[AMSET (on r²SCAN's bands)] Bi3SbSe6 (space group P21/m), wavelength: 430, thickness: 500, diameter: 20, bias: 1.2, gap: HSE06, bands: semilocal: electron mobility in the photodiode = 32.6 cm2/V·s, hole mobility in the photodiode = 8.6 cm2/V·s